First-principles data

crystal; space group; system; method; smallest principal hole effective mass (HSE06) [m_e]; HSE06-calculated hole mass mh along the highest-mass direction [m_e]; hole density-of-states effective mass (HSE06) [m_e]; assured m*_DOS,h (HSE06) [m_e]; hole Fermi surface complexity factor (HSE06); assured hole Fermi surface complexity factor (HSE06)
germanium selenide; R3̄m, No. 166; carriers: holes; HSE06 hybrid DFT; 0.34; 0.63; 0.98; 0.98; 2.8; 2.8